DFT results

crystal, symmetry, system, functional, result
orthorhombic LaCuIn2Si, Imm2, -, HISS, density of states within about 0.2 eV of the Fermi energy 0.345 states/eV per atom
rhombohedral Sn4PbSi3, R3m, -, HISS, density of states within about 0.2 eV of the Fermi energy 0.038 states/eV per atom; shear modulus (VRH average) 35.63 GPa; E_Hill 88.59 GPa; c11 105.3 GPa; c12 34.03 GPa; c13 27.84 GPa
Hf6NiGa2, P-62m, -1% uniaxial strain along [0001], DFT-PBEsol, "density of states within about 0.2 eV of the Fermi energy 1.014 states/eV per atom; uniaxial stress (+ tensile, − compressive) -1.679 GPa"
Pd8Tl, I4/mmm, -, DFT-PBEsol, density of states within about 0.2 eV of the Fermi energy 1.204 states/eV per atom